crystal & space group & method & powder d$_{eff}$ [pm/V] & maximum SHG coefficient d for parallel pump and harmonic polarizations [pm/V] & Miller's rule coefficient Δ [pm/V] \\
\hline
GeAsP & P21 & r2SCAN meta-GGA & 40.8 & 68.2 & 0.030 \\